CrCoGe [P6₃/mmc, No. 194] was studied in DFT (r2SCAN), where its logarithmic volume derivative of the magnetic moment equals 1.10 and its bulk modulus equals 160 GPa. Within DFT (r2SCAN), Fe₃Co [P2/m, No. 10] is found to have a logarithmic volume derivative of the magnetic moment of 0.46. Within DFT (r2SCAN), La₂CoPt₃As₄ [P4̄m2, No. 115] is found to have a logarithmic volume derivative of the magnetic moment of 0.70 and a bulk modulus of 127 GPa. FeRhPtZn [F-43m] was studied in DFT (r2SCAN), where its logarithmic volume derivative of the magnetic moment equals 0.42 and its bulk modulus equals 208 GPa. FePd₄In [C2/m, No. 12] was studied in DFT (r2SCAN), where its logarithmic volume derivative of the magnetic moment equals 0.13 and its bulk modulus equals 161 GPa. CoNi₃ [I4/mmm, No. 139] was studied in DFT (r2SCAN), where its logarithmic volume derivative of the magnetic moment equals 0.71 and its bulk modulus equals 219 GPa. LaMnAl₁₁ [C2/m, No. 12] was studied in DFT (r2SCAN), where its logarithmic volume derivative of the magnetic moment equals 1.62 and its bulk modulus equals 82.1 GPa. Within DFT (r2SCAN), EuPd [Cmcm] is found to have a logarithmic volume derivative of the magnetic moment of 0.03 and a bulk modulus of 54.7 GPa. Ti₂CrCoIr₂Ga₂ [P4̄m2, No. 115] was studied in DFT (r2SCAN), where its logarithmic volume derivative of the magnetic moment equals 1.41 and its bulk modulus equals 193 GPa. Mn₄GaGe₃ [R3, No. 146] was studied in DFT (r2SCAN), where its logarithmic volume derivative of the magnetic moment equals 1.11 and its bulk modulus equals 77.8 GPa. Within DFT (r2SCAN), CoNiCuGe₂ [Pmma, No. 51] is found to have a logarithmic volume derivative of the magnetic moment of 8.97 and a bulk modulus of 156 GPa. MnFe [Pmma, No. 51] was studied in DFT (r2SCAN), where its logarithmic volume derivative of the magnetic moment equals 0.59 and its bulk modulus equals 106 GPa.